DFT results

AgAuIn2O4 (space group #187), positive charge carriers (holes); r2SCAN with spin–orbit coupling (remark: The undoped crystal's own electrons and holes change the coefficient by 10 μV/K or more up to 10²⁰ per cm³ at 300 K, up to 10²¹ at 600 K and up to 10²¹ at 900 K, and the second set's often at heavier doping and lower temperature too. Those values hang on the overlap, and on giving electrons and holes the same relaxation time. r2SCAN can close a real gap. HSE06 gives these bands a gap of 0.59 eV); 900 K Seebeck coefficient when doped to 1e+18 carriers per cubic centimeter 24 μV/K; 900 K Seebeck coefficient when doped to 1e+19 carriers per cubic centimeter 26 μV/K; 900 K Seebeck coefficient when doped to 1e+20 carriers per cubic centimeter 53 μV/K; 900 K Seebeck coefficient when doped to 1e+21 carriers per cubic centimeter 125 μV/K
RhAsP (space group #14), CB electrons; HSE06 with spin–orbit coupling; 900 K Seebeck coefficient when doped to 1e+18 carriers per cubic centimeter 120 μV/K; 900 K Seebeck coefficient when doped to 1e+19 carriers per cubic centimeter -527 μV/K; 900 K Seebeck coefficient when doped to 1e+20 carriers per cubic centimeter -413 μV/K; 900 K Seebeck coefficient when doped to 1e+21 carriers per cubic centimeter -215 μV/K